* Ta₃NbAsBi₃ (Cm): r2SCAN meta-GGA mean distance between the bismuth site and the 6 closest atoms 2.896 Å